Computed values

Hf (space group Fm-3m), (111) surface, sites: 1 / RPA, on RPBE's structures / RPA adsorption energy of S -3.45 eV